DD-r2SCANH run on tetragonal Zn4As2IBr (I-4), +0.8% (100) biaxial strain finished: theoretical band gap = 2.52 eV